First-principles data

La2NiS (space group C2/m) was studied in r2SCAN+rVV10, where its cell volume equals 203.3 Å³ and its number of atoms in the cell equals 8.

Ta4NbC5 (space group I4/mmm) was studied in DFT (PBE), where its unit cell volume equals 224.3 Å³ and its number of atoms in the cell equals 20.

AuSb4 (space group Ccce) was studied in DFT (r2SCAN), where its unit cell volume (Z = 4) equals 551.7 Å³ and its volume per atom equals 27.58 Å³.

MoNiP (space group P-62m) was studied in DFT (r2SCAN), where its volume of the conventional unit cell (9 atoms) equals 109.1 Å³.

Pb3Sn2SeTe4 (space group I4/mmm) was studied in optB88-vdW, where its volume of the conventional unit cell equals 689.5 Å³, its number of formula units Z equals 2 and its volume per atom equals 34.47 Å³.

BaNi3Si2 (space group C2/m) was studied in DFT (r2SCAN), where its unit cell volume (Z = 4) equals 417.6 Å³.

Ni3ZnB2 (space group C2/m) was studied in DFT (r2SCAN), where its volume of the unit cell (24 atoms) equals 220.3 Å³.

Within DFT (r2SCAN), W2IrB2 (space group Fddd) is found to have a volume of the conventional unit cell (Z = 8) of 538.0 Å³.

Within r2SCAN+U, Y2MnFeO6 (space group P21/c) is found to have a cell volume of 226.0 Å³ and a number of atoms in the cell of 20.

black arsenic was studied in DFT (r2SCAN), where its unit cell volume equals 197.3 Å³, its number of atoms in the cell equals 8 and its volume per atom equals 24.66 Å³.

CoPdPt6Ge4 (space group Pm) was studied in optPBE-vdW, where its unit-cell volume equals 188.9 Å³ and its number of atoms in the cell equals 12.

tetragonal lead monoxide was studied in r2SCAN+rVV10, where its unit-cell volume (4 atoms) equals 79.32 Å³ and its volume per atom equals 19.83 Å³.

TaRuCN (space group P3m1) was studied in WC, where its volume of the conventional unit cell (4 atoms) equals 50.28 Å³.

PtPdNi2Si2Ge2 (space group Pm) was studied in BLYP, where its unit-cell volume (Z = 1) equals 125.7 Å³.

NbW6 (space group Fmmm) was studied in DFT (PBEsol), where its unit cell volume equals 445.7 Å³, its number of atoms in the cell equals 28 and its volume per atom equals 15.92 Å³.

Within SCAN, WMo (space group Cmmm) is found to have a unit cell volume of 62.30 Å³ and a number of atoms in the cell of 4.

IrGa (space group P63/mmc) was studied in PET-MAD-S 1.6 (machine-learned potential), where its unit-cell volume equals 63.46 Å³ and its number of formula units Z equals 2.

Within r2SCANh, sodium orthothiosilicate (space group P-421c) is found to have a conventional cell volume (18 atoms) of 395.6 Å³.

PtPd2IrSi4 (space group Pm) was studied in SevenNet-l3i5 (machine-learned potential), where its unit-cell volume equals 120.2 Å³ and its number of atoms in the cell equals 8.

Within DFT (r2SCAN), Sc6GeAs3S2 (space group C2/m) is found to have a unit cell volume of 473.3 Å³ and a number of atoms in the cell of 24.

Within EAM (force field), L10 NiFe (space group P4/mmm) is found to have a cell volume (Z = 1) of 22.67 Å³.

Within DFT (PBEsol), ScCuHf2N4 (space group Cmcm) is found to have a cell volume V of 361.7 Å³ and a number of atoms in the cell of 32.

Within PBE+D3(BJ), Zr2N2ClBr (space group R3m) is found to have a cell volume (hexagonal axes) of 321.6 Å³, a number of formula units Z of 3 and a volume per atom of 17.87 Å³.

β-triniobium octabromide was studied in HSEsol, where its unit-cell volume (hexagonal axes, Z = 6) equals 1731 Å³ and its volume per atom equals 26.23 Å³.

CoNiBeSi (space group F-43m) was studied in DFT (r2SCAN), where its unit cell volume equals 155.4 Å³, its number of formula units Z equals 4 and its volume per atom equals 9.710 Å³.

Within DFT (PBEsol), W5Te8 (space group C2/m) is found to have a unit cell volume of 604.5 Å³, a number of formula units Z of 2 and a volume per atom of 23.25 Å³.

Within r2SCAN+rVV10, YV6Sn6 (space group P6/mmm) is found to have a unit cell volume (Z = 1) of 237.1 Å³ and a volume per atom of 18.24 Å³.

Within DFT (r2SCAN), La8Cu2Al (space group C2/m) is found to have a unit-cell volume (22 atoms) of 666.6 Å³.

Within r2SCAN+rVV10, AgMgPS4 (space group Pna21) is found to have a unit cell volume of 602.8 Å³, a number of atoms in the cell of 28 and a volume per atom of 21.53 Å³.

zinc blende tin carbide was studied in PET-MAD-S 1.6 (machine-learned potential), where its unit cell volume equals 128.8 Å³, its number of atoms in the cell equals 8 and its volume per atom equals 16.10 Å³.

Ca2Bi2O7 (space group Imma) was studied in DFT (r2SCAN), where its volume of the conventional unit cell (44 atoms) equals 621.7 Å³ and its volume per atom equals 14.13 Å³.

CaZnAsN (space group P4/nmm) was studied in DFT (LDA), where its volume of the conventional unit cell equals 131.0 Å³ and its number of atoms in the cell equals 8.